First-principles data

compound  symmetry  functional  result
ThAsS  P4/nmm  DFT (r2SCAN)  conventional cell volume 135.4 Å³; number of formula units Z 2
Ti4Ni5Ga  P4/mmm  MS1  cell volume V 130.5 Å³; number of formula units Z 1
ScNiAl4Si2  R-3m  DFT (r2SCAN)  unit cell volume (hexagonal axes, Z = 3) 411.6 Å³; volume per atom 17.15 Å³
VFeBi  F-43m  DFT (PBEsol)  unit cell volume 201.8 Å³; number of formula units Z 4
MgHg3Se4  P-43m  r2SCANh  unit cell volume 227.8 Å³; number of formula units Z 1
Ba3Br5Cl  Amm2  optB88-vdW  conventional cell volume 614.0 Å³; number of atoms in the cell 18; volume per atom 34.11 Å³
Mn2Fe2OsF15  R-3c  r2SCAN+U  unit cell volume (hexagonal axes) 1606 Å³; number of atoms in the cell 120; volume per atom 13.38 Å³
BiSb3SeTe5  R3m  PBE+D3(BJ)  cell volume (hexagonal axes) 931.4 Å³; number of formula units Z 3